{"compound": "Al2 C3 Ta5", "space_group": "R-3m, rhombohedral", "method": "DFT-PBE", "unit cell volume (hexagonal axes) [Å³]": 415.2, "number of formula units Z": 3, "volume per atom [Å³]": 13.84}
{"compound": "Ba1 Cu1 La1 S3", "space_group": "Cmcm, orthorhombic", "method": "DFT-PBEsol", "unit cell volume (Z = 4) [Å³]": 578.9}
{"compound": "YAg3Cl6", "space_group": "R3", "method": "r²SCAN+rVV10", "unit cell volume (hexagonal axes) [Å³]": 732.3, "number of atoms in the cell": 30, "volume per atom [Å³]": 24.41}
{"compound": "Cd1 Hg1 Se1 Te1", "space_group": "R3m, rhombohedral", "method": "DFT (LDA)", "unit cell volume (hexagonal axes, 12 atoms) [Å³]": 368.7}
{"compound": "As3 Ga3 In1 N1", "space_group": "Cm, monoclinic", "method": "DFT-r2SCAN", "unit cell volume (Z = 2) [Å³]": 333.2}
{"compound": "Al2 Mg3 N8 Si3", "space_group": "P21, monoclinic", "method": "r²SCAN+rVV10", "unit cell volume (Z = 2) [Å³]": 336.0}
{"compound": "B11 Li6 O22 Rb5", "space_group": "C2, monoclinic", "method": "LAK", "unit cell volume (88 atoms) [Å³]": 1087, "volume per atom [Å³]": 12.35}
{"compound": "trirutile ZnTa2O6", "method": "DFT-PBEsol", "unit cell volume (18 atoms) [Å³]": 206.6}